Calculated properties

orthorhombic KNiUS3 (#63) / DFT (r2SCAN) / electrons per atom (filled shells, K 3p) 6.0 / band centre from the Fermi level (filled shells, K 3p) -14.42 eV / electrons per atom (filled shells, Ni 3d) 8.7 / band centre from the Fermi level (filled shells, Ni 3d) -1.77 eV / electrons per atom (filled shells, U 6d) 2.6 / electrons per atom (filled shells, U 5f) 2.9
orthorhombic MgCdPdO4 (#74) / DFT (r2SCAN) / electrons per atom (filled shells, Cd 4d) 9.9 / band centre from the valence band top (filled shells, Cd 4d) -6.76 eV / electrons per atom (filled shells, Pd 4d) 7.9 / band centre from the valence band top (filled shells, Pd 4d) -3.64 eV / electrons per atom (filled shells, O 2p) 5.1 / band centre from the valence band top (filled shells, O 2p) -2.73 eV
orthorhombic Ca3In2Ga9 (#71) / DFT (r2SCAN) / electrons per atom (filled shells, In 5s) 1.1 / band centre from the Fermi level (filled shells, In 5s) -5.44 eV / electrons per atom (filled shells, In 5p) 2.0 / band centre from the Fermi level (filled shells, In 5p) -3.77 eV / electrons per atom (filled shells, Ga 4s) 1.2 / band centre from the Fermi level (filled shells, Ga 4s) -6.36 eV
Sc3Cu3Ge2Si (P-62m) / DFT (r2SCAN) / electrons per atom (filled shells, Ge 4p) 3.5 / band centre from the Fermi level (filled shells, Ge 4p) -2.99 eV / electrons per atom (filled shells, Si 3p) 3.6 / band centre from the Fermi level (filled shells, Si 3p) -3.33 eV
monoclinic CsAcCoO4 (#11) / r2SCAN+U / electrons per atom (filled shells, Ac 5f) 0.4 / band centre from the valence band top (filled shells, Ac 5f) -1.92 eV / electrons per atom (filled shells, O 2p) 4.9 / band centre from the valence band top (filled shells, O 2p) -1.83 eV
rhombohedral Y2NiAl6Si4 (#166) / DFT (r2SCAN) / electrons per atom (filled shells, Si 3p) 3.2 / band centre from the Fermi level (filled shells, Si 3p) -3.32 eV
monoclinic C10H8AgN3O2 (#13) / r2SCAN+rVV10 / electrons per atom (filled shells, N 2p) 3.0 / band centre from the valence band top (filled shells, N 2p) -6.00 eV / electrons per atom (filled shells, H 1s) 0.6 / band centre from the valence band top (filled shells, H 1s) -7.30 eV
rhombohedral Sc4Co2RhGa (#166) / DFT (r2SCAN) / electrons per atom (filled shells, Sc 3d) 1.9 / band centre from the Fermi level (filled shells, Sc 3d) -1.90 eV / electrons per atom (filled shells, Co 3d) 7.8 / band centre from the Fermi level (filled shells, Co 3d) -1.93 eV / electrons per atom (filled shells, Rh 4d) 8.4 / band centre from the Fermi level (filled shells, Rh 4d) -2.78 eV
cubic CuZnCr4Te8 (#216) / r2SCAN+rVV10 / electrons per atom (filled shells, Cu 3d) 9.8 / band centre from the Fermi level (filled shells, Cu 3d) -2.42 eV / electrons per atom (filled shells, Zn 3d) 10 / band centre from the Fermi level (filled shells, Zn 3d) -7.47 eV / electrons per atom (filled shells, Cr 3d) 4.9 / band centre from the Fermi level (filled shells, Cr 3d) -2.16 eV
rhombohedral Na3In3CrO8 (#166) / r2SCAN+U / electrons per atom (filled shells, In 5s) 0.6 / band centre from the valence band top (filled shells, In 5s) -4.80 eV / electrons per atom (filled shells, In 5p) 0.7 / band centre from the valence band top (filled shells, In 5p) -3.21 eV / electrons per atom (filled shells, Cr 3d) 3.9 / band centre from the valence band top (filled shells, Cr 3d) -2.58 eV
trigonal CuNb2Te4 (#156) / r2SCAN+rVV10 / electrons per atom (filled shells, Te 5p) 4.3 / band centre from the Fermi level (filled shells, Te 5p) -3.14 eV
tetragonal FePd9Cu2 (#123) / DFT (r2SCAN) / electrons per atom (filled shells, Fe 3d) 6.3 / band centre from the Fermi level (filled shells, Fe 3d) -4.10 eV / electrons per atom (filled shells, Pd 4d) 9.3 / band centre from the Fermi level (filled shells, Pd 4d) -2.76 eV / electrons per atom (filled shells, Cu 3d) 9.8 / band centre from the Fermi level (filled shells, Cu 3d) -2.11 eV